DFT results

Within r2SCAN, YZnSi (P-6m2) is found to have an interband ε2 (0.5 eV) of 0.03, an interband ε2 (0.75 eV) of 1.3, an interband ε2 (1 eV) of 7.7, an interband ε2 (1.25 eV) of 12, an interband ε2 (1.5 eV) of 15 and an interband ε2 (2 eV) of 12. Within HSE06, Ti6Al2O (P-3m1) (at 3 GPa) is found to have a theoretical band gap of 0.00 eV. Within r2SCAN, Ba6IrGa (Pm) is found to have an electrons per atom (filled shells, Ba 5p) of 6.0, a band centre from the Fermi level (filled shells, Ba 5p) of -14.57 eV, an electrons per atom (filled shells, Ir 5d) of 8.5, a band centre from the Fermi level (filled shells, Ir 5d) of -2.31 eV, an electrons per atom (filled shells, Ga 4s) of 1.6 and a band centre from the Fermi level (filled shells, Ga 4s) of -6.11 eV. Within r2SCAN, LaNiCuGa2 (P4/nmm) is found to have a resistivity times mean free path along worst axis of 22.7 ×10⁻¹⁶ Ω m². Within r2SCAN, Ca7Ni4Ge13 (P4/m) is found to have a field gradient Vzz (Ni) of -3.52 ×10²¹ V/m², a field gradient's asymmetry (Ni) of 0.18, a quadrupole coupling size (Ni) of 13.8 MHz and a highest NQR line (Ni) of 6.94 MHz. SrPdBr6 (R-3) was studied in HSE06, where its bulk modulus equals 20 GPa. Within HSE06, substitutional antimony on the lanthanum site in lanthanum-oxygen glass (40 at.% La and 60 at.% O) (mean over sites) (remark: this method failed its lab check; a learned potential made the glass) is found to have a transition level above valence band (+2/+1) of 3.29 eV, a transition level below conduction band (+2/+1) of 1.47 eV, a transition level above valence band (+1/0) of 1.48 eV, a transition level below conduction band (+1/0) of 3.27 eV, a transition level above valence band (0/-1) of 3.97 eV and a transition level below conduction band (0/-1) of 0.78 eV. Within r2SCAN, Eu4MgIn3 (R-3m) is found to have a theoretical band gap of 0.00 eV. Within r2SCAN+U, FePtSbO6 (P-31c) (at 600 K) is found to have a lattice thermal conductivity (a) of 7.0 W/(m K), a lattice thermal conductivity (b) of 7.0 W/(m K) and a lattice thermal conductivity (c) of 5.1 W/(m K). Within r2SCAN, Sr2Mg5Zn4 (C2/m) is found to have a unscreened plasma energy of free electrons of 4.33 eV, a least unscreened plasma energy over polarisations of 3.95 eV, a lowest plasmon of 10.24 eV, a plasmonic quality −ε1/ε2 at 633 nm of 0.95, a sunlight absorbed by an opaque piece of 28 % and a daylight through a 10 nm film of 31 %. Sc4MgC2Te (P-6m2) was studied in r2SCAN, where its wavelength (dip in reflectance) equals 390 nm and its reflectance (dip in reflectance) equals 28 %. Fe5Pt (Cmmm) was studied in PBEsol, where its electron phonon coupling lambda (carriers by spin, minority) equals 0.41 and its transport electron phonon coupling (carriers by spin, minority) equals 0.44. Within r2SCAN, BePdO2 (P4_2/mmc) is found to have a volume of 9.5 Å³/atom. Within the study of a defect (r2SCAN+rVV10, against HSE06's band edges), cobalt in an interstitial position in MoTe2O7 (P2_1/c) is found to have a defect's formation energy in mid-gap, under the growth that favours it of 0.83 eV and a mid-gap cost of interstitial Co from its element of -0.56 eV. a Ni2GaS3(0 1 0) slab (Cc) (5.4 Å film) was studied in PBEsol, where its density of states within about 0.2 eV of the Fermi level equals 1.055 states/eV per atom. Within PBE0, substitutional aluminum on the zirconium site complexed with substitutional chlorine on the oxygen site in monoclinic ZrO2 (P2_1/c) (remark: the host may rearrange around Al_Zr–Cl_O(+4); the host may rearrange around Al_Zr(+1); the host may rearrange around Cl_O(+3)) is found to have a binding energy (positive if they attract) (Al_Zr(+1) + Cl_O(+3) → Al_Zr–Cl_O(+4)) of 2.05 eV.